DFT results

We ran r2SCAN+rVV10 on SnPbCa2Te4 in P4/mmm, tetragonal and found that its hole mass (in the ab plane) is 0.082 m_e and its hole mass (along c) is 0.15 m_e.

When Bi2NdRb3Se6 in C2/m, monoclinic is calculated with r2SCAN+rVV10, the hole mass (along a) is 0.72 m_e, the hole mass (along b) is 0.76 m_e and the hole mass (normal to the ab plane) is 21 m_e.

When AlScN2 in Pmc21, orthorhombic is calculated with r2SCAN, the hole mass (along c) is 0.81 m_e, the hole mass (along b) is 1.5 m_e and the hole mass (along a) is 3.1 m_e.

We ran r2SCAN+U on NiS3O9 in Cc, monoclinic and found that its hole mass (at 11° from c) is 4.9 m_e, its hole mass (along b) is 7.3 m_e and its hole mass (at 11° from the normal to the bc plane) is 7.7 m_e.

We ran r2SCAN+rVV10 on GaBiTe in Pm, monoclinic and found that its hole mass (at 10° from [10−1]) is 0.35 m_e, its hole mass (along b) is 0.79 m_e and its hole mass (at 16° from [101]) is 1.7 m_e.

When Co2As2O7 (cobalt pyroarsenate) in P-1, triclinic is calculated with r2SCAN+U, the hole mass (along a) is 5.0 m_e.

When K2SrThSe4 in P2/m is calculated with r2SCAN+rVV10, the hole mass (along b) is 0.63 m_e, the hole mass (at 8° from the normal to the bc plane) is 1.2 m_e and the hole mass (at 8° from c) is 3.7 m_e.

We ran r2SCAN+rVV10 on TiAg2Cs2Se4 in C222, orthorhombic and found that its hole mass (along a) is 0.51 m_e, its hole mass (along c) is 0.59 m_e and its hole mass (along b) is 50 m_e.

When Mg2Rb2HF5 in P4/mmm, tetragonal is calculated with r2SCAN, the hole mass (in the ab plane) is 2.0 m_e and the hole mass (along c) is 4.7 m_e.

We ran r2SCAN+rVV10 on Sb2OS2 (antimony oxysulfide) in C2/m, monoclinic and found that its hole mass (at 3° from a) is 0.86 m_e, its hole mass (along b) is 1.1 m_e and its hole mass (at 3° from the normal to the ab plane) is 3.9 m_e.

We ran r2SCAN+rVV10 on Al2MnPo4 in I-42m, tetragonal and found that its hole mass (in the ab plane) is 0.48 m_e and its hole mass (along c) is 3.8 m_e.

We ran r2SCAN+U on UCsCl4 in C2/c, monoclinic and found that its hole mass (along c) is 0.17 m_e, its hole mass (normal to the bc plane) is 14 m_e and its hole mass (along b) is 26 m_e.